compound & symmetry & functional & α$_{e}$ & binding energy of the electron polaron [meV] & electron polaron effective mass [mₑ] & mean polar LO phonon energy [meV] \\
\hline
β-Ge$_{3}$N$_{4}$ & P6$_{3}$/m & r²SCAN & 0.692 & 57 & 0.29 & 82 \\